Simulation summary

Crystal; Space group; Case; Theory; Remark; Result
Cr2CuSrO8; P-1; -; r2SCAN; -; "highest phonon frequency 995 cm-1; highest longitudinal phonon frequency at gamma 995 cm-1; mean phonon frequency 391 cm-1; Debye temperature of the mean phonon frequency 751 K; widest phonon gap 358 cm-1; zero point energy 72.8 meV/atom"
U3Ga5; Cmcm; -; r2SCAN; -; formation energy -0.33 eV per atom
AlAsO4; P3121; electrons; r²SCAN + spin-orbit coupling; -; "Seebeck coefficient at 600 K (doping 1e+18 per cm³) -495 μV/K; Seebeck coefficient at 600 K (doping 1e+19 per cm³) -299 μV/K; Seebeck coefficient at 600 K (doping 1e+20 per cm³) -126 μV/K"
InCdSbTe; R3m; -; HSE06 + spin-orbit coupling; -; "undoped Seebeck coefficient with scattering by density of states (300 K) -920 μV/K; undoped Seebeck coefficient with scattering by density of states (600 K) -468 μV/K; undoped Seebeck coefficient with scattering by density of states (900 K) -308 μV/K"
AuPd6Mg2; P4_2/mnm; -; r2SCAN; -; "reflectance (450 nm) 55 %; reflectance (550 nm) 57 %; reflectance (633 nm) 61 %; reflectance (650 nm) 62 %"
NiBi2GeO6; R3; -; r²SCAN+U; -; largest spin moment within a sphere 1.69 μB
Pd2NiCa; P4/mmm; -; PBEsol; -; "shear modulus 45 GPa; Young's modulus 118 GPa"
Na3BP2; P21/c; Gd on Na's site, site 4e at 0.24 0.07 0.98; r²SCAN with HSE06 band edges; -; emission width at 300 K (electron capture at charge +2) 0.38 eV
Pmc21 ScAlN2(010) [wurtzite (10-10)] on R3m GeTe(11-20); -; -; r²SCAN+rVV10; -; "work of separation 1.55 J/m²; shortest distance across 1.91 Å; interface dipole -2.26 eV"
V9S8; P1; (010) surface, ending in 2 S over V, from the bulk band edges; HSE06; -; surface ionization energy 5.59 eV
Ni5Si3; P6_3/mcm; -; r2SCAN; metallic, and in good metals electrons carry most of the heat; "bulk over shear modulus 2.86; longitudinal sound speed 6.25 km/s; transverse sound speed 3.05 km/s; mean sound speed 3.43 km/s; Debye temperature 457 K; minimum lattice thermal conductivity 1.4 W/(m K)"
C16H12N2O5Pb(0 1 0) surface; C2/c; top layer 2 O, then 2 H; r²SCAN+rVV10; -; surface energy 0.21 J/m²
stannite Cu2CdSnSe4; I-42m; -; r²SCAN + spin-orbit coupling; The undoped crystal's own electrons and holes change the coefficient by 10 μV/K or more up to 10¹⁹ per cm³ at 300 K, up to 10²⁰ at 600 K and up to 10²⁰ at 900 K, and the second set's often at heavier doping and lower temperature too. Those values, of which some even have their sign reversed, hang on the gap, and on giving electrons and holes the same relaxation time. r2SCAN can close a real gap; "undoped Seebeck coefficient with scattering by density of states (300 K) -43 μV/K; undoped Seebeck coefficient with scattering by density of states (600 K) -34 μV/K; undoped Seebeck coefficient with scattering by density of states (900 K) -26 μV/K"
cubic ZrO2(110) with a cubic GaSb(110) overlayer, fit 2; -; -; r²SCAN+rVV10; -; "work of separation 0.667 J/m²; shortest distance across 1.83 Å; interface dipole 1.33 eV"
Co3Ge7; Im-3m; -; r2SCAN; -; "plasma energy 1.7 eV; root mean square Fermi speed 0.34 ×10⁶ m/s; states of both spins at Fermi level 0.13 per eV per atom; electron phonon coupling lambda 0.11; transport electron phonon coupling 0.13; phonon energy below which half of the transport coupling lies 21 meV"
CaV2P4O14; P-1; -; r²SCAN+U; -; "nearest neighbours (P–O) 1.49 Å; nearest neighbours (V–O) 1.94 Å; nearest neighbours (Ca–O) 2.39 Å"
Al3PdSr; Cmcm; -; r2SCAN; -; "permittivity at 633 nm (ε1) -7.5; permittivity at 633 nm (ε2) 17"
Mn3O4F2; P-1; -; r²SCAN+U shifted to the HSE06 gap; -; "calculated onset above band gap 0.28 eV; onset of direct absorption at 10 per μm 2.73 eV; direct absorption at 589 nm 0.00 per μm; efficiency of an ideal solar cell 0.5 μm thick by direct absorption 11.4 %"
ordered K0.5Li0.5TlO; Cm; -; PBEsol; -; formation energy -1.02 eV per atom
TlFr4SbCl12; P4/mmm; -; r²SCAN+rVV10; -; "field gradient Vzz (Fr) -5.84 ×10²¹ V/m²; field gradient's asymmetry (Fr) 0.35; field gradient Vzz (Tl) 3.40 ×10²¹ V/m²; field gradient's asymmetry (Tl) 0.00; field gradient Vzz (Sb) -0.83 ×10²¹ V/m²; field gradient's asymmetry (Sb) 0.00"
ordered AgGaTe1.5Se0.5; C2; -; r²SCAN+rVV10; -; volume 28.6 Å³ per atom
Cu2Ga2Se3S; C2; -; r²SCAN+rVV10; -; bulk modulus 77 GPa
antiperovskite Sr3SnO; Pm-3m; neutral O vacancy, O-rich; r²SCAN+rVV10; -; unrelaxed formation energy 7.30 eV
KTcO3; Pm-3m; -; r2SCAN; -; "density 5.24 g/cm³; energy above competing phases -1 meV/atom; cohesive energy 4.93 eV/atom; states at Fermi level 0.28 per eV per atom"
rhombohedral Zr3O(11-23) with a tetragonal Sn(100) overlayer, fit 2; -; -; r²SCAN+rVV10; -; "work of separation 2.79 J/m²; shortest distance across 2.81 Å; contact potential 0.235 eV"
ordered In0.5Al0.5O; R-3m; -; r²SCAN + spin-orbit coupling; The undoped crystal's own electrons and holes change the coefficient by 10 μV/K or more up to 10¹⁸ per cm³ at 300 K, up to 10¹⁹ at 600 K and up to 10¹⁹ at 900 K, and the second set's often at heavier doping and lower temperature too. Those values hang on the gap, and on giving electrons and holes the same relaxation time. r2SCAN usually makes a gap too narrow. HSE06 gives these bands a gap of 0.38 eV; "undoped Seebeck coefficient with scattering by density of states (300 K) 452 μV/K; undoped Seebeck coefficient with scattering by density of states (600 K) 263 μV/K; undoped Seebeck coefficient with scattering by density of states (900 K) 190 μV/K"
VAmSiO5; P-1; -; r²SCAN+U shifted to the HSE06 gap; -; "refractive index at long wavelengths 2.20; electronic permittivity 4.84; refractive index at 589 nm 3.49; birefringence at long wavelengths 0.462; birefringence at 589 nm 2.762; onset of direct absorption at 1 per μm 2.08 eV"
Ni3Te2Se4; C2/m; -; r2SCAN; -; "elastic constant (C44) 34.1 GPa; elastic constant (C55) 44.4 GPa; elastic constant (C66) 42.0 GPa; elastic constant (C15) 13.8 GPa; elastic constant (C25) -7.6 GPa; elastic constant (C35) 5.2 GPa"
TlPt3As; P4mm; -; the bands' velocities (r²SCAN, with PBEsol's spin-orbit correction); -; plasma energy in r2SCAN 2.95 eV
GaNiTa; F-43m; +1% biaxial strain in the (001) plane; MS-PBEl; -; "energy relative to the unstrained cell 3.006 meV/atom; mean in-plane stress, positive in tension 3.271 GPa"
Er2SiO4S; Cmce; -; r2SCAN; -; "rms displacement at 298 K (O, a) 0.083 Å; rms displacement at 298 K (O, b) 0.079 Å; rms displacement at 298 K (O, c) 0.078 Å; rms displacement at 298 K (S, a) 0.072 Å; rms displacement at 298 K (S, b) 0.078 Å; rms displacement at 298 K (S, c) 0.081 Å"
Pd8TaMg2; C2/m; -; r2SCAN; -; "plasma frequency 3.13 eV; rms Fermi velocity 3.37 ×10⁵ m/s; resistivity times mean free path 19.8 ×10⁻¹⁶ Ω m²; lowest plasma frequency 2.55 eV; highest plasma frequency 3.57 eV; resistivity times mean free path along best axis 16.1 ×10⁻¹⁶ Ω m²"